When the (104) surface plane of tetragonal Hf5 Ru3 (space group P4/mmm, No. 123) is calculated with r2SCAN meta-GGA, the surface energy is 2.2 J/m².
We ran r2SCAN meta-GGA on hexagonal Gd2 In1 (space group P6_3/mmc, No. 194) and found that its electrons per atom (filled shells, Gd 5d) is 2.1, its band centre from the Fermi level (filled shells, Gd 5d) is -1.23 eV, its electrons per atom (filled shells, Gd 4f) is 7.0, its band centre from the Fermi level (filled shells, Gd 4f) is -5.42 eV, its electrons per atom (filled shells, In 5s) is 1.2 and its band centre from the Fermi level (filled shells, In 5s) is -5.33 eV.
When monoclinic Hg2 Se3 Zn1 (space group Cc, No. 9) is calculated with r²SCAN + SOC (remark: The undoped crystal's own electrons and holes change the coefficient by 10 μV/K or more up to 10¹⁹ per cm³ at 300 K, up to 10²⁰ at 600 K and up to 10²⁰ at 900 K, and the second set's often at heavier doping and lower temperature too. Those values, of which some even have their sign reversed, hang on the gap, and on giving electrons and holes the same relaxation time. r2SCAN usually makes a gap too narrow. HSE06 gives these bands a gap of 0.47 eV), the undoped conductivity over relaxation time (300 K) is 0.38 ×10¹⁸ per Ω m s, the undoped conductivity over relaxation time (600 K) is 1.1 ×10¹⁸ per Ω m s and the undoped conductivity over relaxation time (900 K) is 2.1 ×10¹⁸ per Ω m s.
When monoclinic O10 Sc2 Si3 Sr1 (space group P2_1/m, No. 11) is calculated with r2SCAN meta-GGA, the elastic constant (C11) is 214 GPa, the elastic constant (C12) is 76.6 GPa, the elastic constant (C13) is 77.4 GPa, the elastic constant (C22) is 171 GPa, the elastic constant (C23) is 68.0 GPa and the elastic constant (C33) is 234 GPa.
When tetragonal In2 Y3 Zn1 (space group P4/mmm, No. 123) is calculated with DFT (PBEsol), the bulk modulus is 66 GPa.
When cubic Cl15 Co1 Zr6 (space group Im-3m, No. 229) is calculated with HSE06 hybrid DFT, the electronic permittivity is 4.43, the refractive index is 2.10, the birefringence is 0.000, the reflectance below the gap is 0.127 and the electronic polarisability is 68.9 Å³ per formula unit.
We ran r2SCAN meta-GGA on monoclinic Ag2 Ba1 Ca2 (space group P2_1/m, No. 11) and found that its shear modulus is 8.6 GPa, its Young's modulus is 23.2 GPa, its Poisson ratio is 0.35, its density is 4.24 g/cm³, its hydrostatic bulk modulus is 25.4 GPa and its universal anisotropy index is 1.4.
We ran HSE06 hybrid DFT on monoclinic Al2 As3 In1 Se1 Zn1 (space group Pm, No. 6) and found that its theoretical band gap is 1.8 eV.
When tetragonal Cd1 Fe1 Np1 O6 (space group P4_2nm, No. 102) is calculated with r²SCAN+U shifted to the HSE06 gap, the theoretical onset above band gap is 0.05 eV, the onset of direct absorption at 10 per μm is 3.15 eV, the direct absorption at 589 nm is 0.00 per μm and the efficiency of an ideal solar cell 0.5 μm thick by direct absorption is 12.2 %.
We ran r2SCAN meta-GGA on copper dissolved at low concentration in rhombohedral Nb6 Zn7 (space group R-3m, No. 166) (remark: it replaces Zn; with a chemical potential of -0.38 eV for the replaced atom) and found that its heat of solution from its element is 0.02 eV.
When tetragonal In2 N4 Sn1 Zn1 (space group I-42m, No. 121) is calculated with DFT-LDA, the elastic constant C44 is 87.08 GPa, the Poisson's ratio (Hill average) is 0.326, the longitudinal speed of sound in a polycrystal is 5.669 km/s, the transverse speed of sound in a polycrystal is 2.881 km/s and the elastic Debye temperature is 396.3 K.
When F at the O position in rhombohedral Li1 Nb1 O2 (space group R3m, No. 160) (3a site, fractional coordinates 0, 0, 0.42, growth limit where the defect forms most readily) is calculated with r²SCAN with HSE06 band edges (remark: further charges may be stable), the formation energy with Fermi level in mid gap is 2.24 eV.
When amorphous SiO2/predominantly crystalline HfO2 with an oxide layer of 50% aluminum and 50% magnesium at 3.6×10¹⁴ cations/cm² is calculated with r²SCAN with HSE06's opening (remark: a learned potential made the glass; this method failed its lab check), the theoretical slab gap is 4.976 eV.
We ran r2SCAN meta-GGA on tetragonal Ag2 Ca1 La1 (space group P4/mmm, No. 123) and found that its states at the Fermi level per eV per atom of its element (Ca 3d) is 0.42, its states at the Fermi level per eV per atom of its element (La 5d) is 1.21, its states at the Fermi level per eV per atom of its element (La 4f) is 0.13 and its states at the Fermi level per eV per atom of its element (Ag 4d) is 0.056.
We ran r2SCAN meta-GGA on monoclinic Ir3 Pt3 V2 (space group Pm, No. 6) and found that its log moment slope with log volume is 7.36 and its hydrostatic bulk modulus is 301 GPa.
We ran r2SCAN meta-GGA on hexagonal Ag2 Ge1 La2 Si1 (space group P-6m2, No. 187) and found that its colour CIELAB (L*) is 72, its colour CIELAB (a*) is 4, its colour CIELAB (b*) is 2 and its colour CIELAB (C*) is 4.
When wurtzite-derived Mg2SbN3 (space group Cmc21) is calculated with r2SCAN meta-GGA (remark: signs depend on the cell's orientation), the piezoelectric stress coefficient (e15) is -0.31 C/m², the piezoelectric stress coefficient (e24) is -0.28 C/m², the piezoelectric stress coefficient (e31) is -0.53 C/m², the piezoelectric stress coefficient (e32) is -0.58 C/m² and the piezoelectric stress coefficient (e33) is 1.39 C/m².
When cubic Ga3 In3 Mg4 (space group I-43d, No. 220) is calculated with r2SCAN meta-GGA, the mean Bader charge (Mg) is 1.46 e, the mean Bader charge (In) is -0.63 e and the mean Bader charge (Ga) is -1.32 e.
We ran r2SCAN meta-GGA on Sr2MgSbO6 (space group Fm-3m) and found that its magnetisation is 0.091 T and its spin polarisation at Fermi level is -91 %.
When Ge at the Bi position (site 1 of 2) in tetragonal Bi3 La4 Te1 (space group I4/mmm, No. 139) (on 1 of 12 sublattice sites) is calculated with r2SCAN meta-GGA, the substitution energy is 0.5 eV.
When monoclinic La3 O8 Se2 Ti3 (space group P2_1/m, No. 11) is calculated with r²SCAN+U, the energy above hull is 0.0 meV/atom and the density is 5.50 g/cm³.
We ran r²SCAN+rVV10 on monoclinic C7H14BiNO2S2 (space group P2_1, No. 4) and found that its bulk modulus is 14 GPa.
We ran r2SCAN meta-GGA on orthorhombic S1 Sc2 Se2 (space group Immm, No. 71) (300 K) and found that its lattice thermal conductivity (a) is 12 W/(m K), its lattice thermal conductivity (b) is 9.8 W/(m K) and its lattice thermal conductivity (c) is 5.2 W/(m K).
We ran r2SCAN meta-GGA on rhombohedral In2 Rh3 Sn2 (space group R-3m, No. 166) and found that its interband ε2 (3 eV) is 11 and its interband ε2 (5 eV) is 11.